With r2SCAN meta-GGA, we obtain for AgVZr2 (P4/mmm) a width of the hyperbolic region of 0.00 eV and an average interband ε₂ between 800 and 2500 nm of 36.
Calculations on Pt3Mg2Y (P4/mmm) with r2SCAN meta-GGA yield a width of the hyperbolic region of 0.00 eV and an average interband ε₂ between 800 and 2500 nm of 31.
With r2SCAN meta-GGA, we obtain for Fe6Ge2C (P4/mmm) a width of the hyperbolic region of 0.00 eV and an average interband ε₂ between 800 and 2500 nm of 34.
Calculations on Rh2TiZr (P4/mmm) with r2SCAN meta-GGA yield a width of the hyperbolic region of 0.00 eV and an average interband ε₂ between 800 and 2500 nm of 38.
With r2SCAN meta-GGA, we obtain for SnAu2Rb2 (C2/c) a width of the hyperbolic region of 0.00 eV and an average interband ε₂ between 800 and 2500 nm of 24.
Calculations on Au3PdY2 (Pmm2) with r2SCAN meta-GGA yield a width of the hyperbolic region of 0.00 eV and an average interband ε₂ between 800 and 2500 nm of 23.
With r2SCAN meta-GGA, we obtain for molybdenum mononitride (MoN) (P6_3/mmc) a width of the hyperbolic region of 0.00 eV and an average interband ε₂ between 800 and 2500 nm of 44.
With r2SCAN meta-GGA, we obtain for Sn2PdRhBa (I-4m2) a width of the hyperbolic region of 0.00 eV and an average interband ε₂ between 800 and 2500 nm of 19.
Calculations on ZrHfMg (P4/nmm) with r2SCAN meta-GGA yield a width of the hyperbolic region of 0.00 eV and an average interband ε₂ between 800 and 2500 nm of 44.
With r2SCAN meta-GGA, we obtain for AlZn11Sc (C2/m) a width of the hyperbolic region of 0.00 eV and an average interband ε₂ between 800 and 2500 nm of 41.
Calculations on AlRh8 (I4/mmm) with r2SCAN meta-GGA yield a width of the hyperbolic region of 0.00 eV and an average interband ε₂ between 800 and 2500 nm of 93.
Calculations on Zn2CuPt (Pmmn) with r2SCAN meta-GGA yield a width of the hyperbolic region of 0.00 eV and an average interband ε₂ between 800 and 2500 nm of 36.
Calculations on PdMgSi (P2_1/c) with r2SCAN meta-GGA yield a width of the hyperbolic region of 0.00 eV and an average interband ε₂ between 800 and 2500 nm of 37.
Calculations on Ni5ScB2 (Immm) with r2SCAN meta-GGA yield a width of the hyperbolic region of 0.00 eV and an average interband ε₂ between 800 and 2500 nm of 47.
With r2SCAN meta-GGA, we obtain for In5La6Ge (Cmmm) a width of the hyperbolic region of 0.00 eV and an average interband ε₂ between 800 and 2500 nm of 36.
With r2SCAN meta-GGA, we obtain for Ca2PtAu3Ge4 (P-4m2) a width of the hyperbolic region of 0.00 eV and an average interband ε₂ between 800 and 2500 nm of 34.
Calculations on Al8Cu4Nd (I4/mmm) with r2SCAN meta-GGA yield a width of the hyperbolic region of 0.00 eV and an average interband ε₂ between 800 and 2500 nm of 57.
Calculations on Sn4AuNi (P2_1/c) with r2SCAN meta-GGA yield a width of the hyperbolic region of 0.00 eV and an average interband ε₂ between 800 and 2500 nm of 64.
With r2SCAN meta-GGA, we obtain for Zn3Pd2Ni2 (R-3m) a width of the hyperbolic region of 0.00 eV and an average interband ε₂ between 800 and 2500 nm of 34.
With r2SCAN meta-GGA, we obtain for Ga3ZnBa2 (Fmmm) a width of the hyperbolic region of 0.00 eV and an average interband ε₂ between 800 and 2500 nm of 27.
With r2SCAN meta-GGA, we obtain for Ga8Ni3Ba3 (Immm) a width of the hyperbolic region of 0.00 eV and an average interband ε₂ between 800 and 2500 nm of 30.
With r2SCAN meta-GGA, we obtain for AlSc2 (I4/mmm) a width of the hyperbolic region of 0.00 eV and an average interband ε₂ between 800 and 2500 nm of 36.
With r2SCAN meta-GGA, we obtain for AgScLa2 (Imm2) a width of the hyperbolic region of 0.00 eV and an average interband ε₂ between 800 and 2500 nm of 47.
With r2SCAN meta-GGA, we obtain for Ca2Pd4Ge3Sb (P-4m2) a width of the hyperbolic region of 0.00 eV and an average interband ε₂ between 800 and 2500 nm of 36.